DFT results

Calculations on PtCoGeSi in P4mm with HSE06 (remark: doubtful: a missing or small moment may come from starting with too little spin, or none) yield a conventional cell volume of 53.44 Å³ and a number of atoms in the cell of 4.
With PBE, we obtain for LiTbTe2 in P3m1, no. 156 a unit cell volume (Z = 1) of 127.4 Å³.
Calculations on Sc4GeAlC2 in P-6m2, no. 187 with SevenNet-l3i5 (machine-learned potential) yield a cell volume (8 atoms) of 137.9 Å³ and a volume per atom of 17.24 Å³.
With PET-OMat-S (machine-learned potential), we obtain for MgCuP in P-62m, no. 189 a cell volume V (Z = 3) of 133.7 Å³.
Calculations on In2GeS in R-3m, no. 166 with r²SCAN yield a unit-cell volume (hexagonal axes, Z = 3) of 270.2 Å³ and a volume per atom of 22.52 Å³.
With r2SCAN+rVV10, we obtain for RhBi2 in C2/m a unit cell volume (Z = 4) of 299.6 Å³ and a volume per atom of 24.97 Å³.
Calculations on Ag in Fm-3m with r²SCAN yield a cell volume V of 69.21 Å³ and a number of atoms in the cell of 4.
With PBEsol, we obtain for CsNaPb2Cl6 in P4/mmm, no. 123 a unit cell volume of 349.8 Å³ and a number of atoms in the cell of 10.
Calculations on BaWCu2 in P-3m1, no. 164 with r²SCAN yield a conventional cell volume of 1910 Å³ and a number of atoms in the cell of 80.
With r²SCAN, we obtain for Nb2FeCo in Fm-3m, no. 225 a cell volume (Z = 4) of 233.3 Å³.
With PET-OMat-S (machine-learned potential), we obtain for MgPt5P in P4/mmm, no. 123 a unit cell volume (Z = 1) of 108.9 Å³.
Calculations on MgTi4N5 in I4/m, no. 87 with r²SCAN yield a unit cell volume (Z = 2) of 189.8 Å³.
Calculations on MgCdSe2 in Pna21, no. 33 with r2SCAN+rVV10 yield a unit-cell volume of 434.4 Å³, a number of formula units Z of 4 and a volume per atom of 27.15 Å³.
With PET-OMAD-S (machine-learned potential), we obtain for TiV2MoSi2 in Pm, no. 6 a unit cell volume of 82.23 Å³ and a number of formula units Z of 1.
With rVV10, we obtain for rocksalt SnSe a cell volume of 228.5 Å³ and a number of formula units Z of 4.
With PBE, we obtain for KScF4 in I-4m2, no. 119 a unit cell volume of 211.5 Å³ and a number of formula units Z of 2.
With PBEsol, we obtain for Y2Zr2N3 in C2/m, no. 12 a unit-cell volume (14 atoms) of 211.4 Å³.
With r²SCAN, we obtain for Bi2YScO6 in P3m1, no. 156 a unit cell volume of 138.6 Å³, a number of formula units Z of 1 and a volume per atom of 13.86 Å³.
Calculations on Ba2AsTaO6 in Fm-3m, no. 225 with SevenNet-0+D3(BJ) (machine-learned potential) yield a unit cell volume of 577.3 Å³ and a number of atoms in the cell of 40.
Calculations on Hf2TaNbSiGe in C2/c, no. 15 with PBEsol (remark: doubtful: it relaxed to a cell whose proportions differ from the given one's by over 8%) yield a unit cell volume of 422.8 Å³ and a number of formula units Z of 4.
Calculations on Hg6S2Se3Te in P3m1, no. 156 with MACE-MPA-0 (machine-learned potential) yield a cell volume (Z = 1) of 369.4 Å³.
With PBEsol, we obtain for LiMnPO4 in I-4 a cell volume V of 173.7 Å³ and a number of atoms in the cell of 14.
Calculations on alpha-Sr2CrO4 with r2SCAN+U+rVV10 yield a cell volume V (Z = 2) of 180.9 Å³.
With PET-MAD-S 1.6 (machine-learned potential), we obtain for SrMg2As2 in I4/mmm, no. 139 a cell volume V (10 atoms) of 243.5 Å³.
Calculations on BaI4 in Cmcm, no. 63 with r2SCAN+rVV10 yield a volume of the unit cell of 852.4 Å³ and a number of formula units Z of 4.
Calculations on Al2B2N3Sb in Amm2, no. 38 with MACE-MPA-0 (machine-learned potential) (remark: doubtful: it relaxed to a cell whose proportions differ from the given one's by over 8%) yield a cell volume V of 239.5 Å³, a number of atoms in the cell of 16 and a volume per atom of 14.97 Å³.
With HSE06, we obtain for SrAu2SiS3Se in P1, no. 1 a cell volume (8 atoms) of 205.4 Å³ and a volume per atom of 25.67 Å³.
With r²SCAN, we obtain for Zr4Ga3Al in Pmm2, no. 25 a unit cell volume of 155.5 Å³ and a number of formula units Z of 1.
With r2SCAN+D3(BJ)-ATM, we obtain for SrRh2Zn2 in I4/mmm, no. 139 a cell volume V of 187.1 Å³ and a number of formula units Z of 2.
With rev-vdW-DF2, we obtain for LuIn3 in Pm-3m, no. 221 a cell volume V of 96.04 Å³ and a number of atoms in the cell of 4.
Calculations on NaAgBaFeV2O8 in P3m1, no. 156 with HSE06 yield a unit cell volume (Z = 1) of 184.0 Å³.
With MACE-MPA-0 (machine-learned potential), we obtain for InLiO in C2/m, no. 12 a unit cell volume of 411.1 Å³ and a number of formula units Z of 8.